Q: What does HSE give for SrO in P63/mmc?
A: The unit-cell volume (4 atoms) is 81.39 Å³.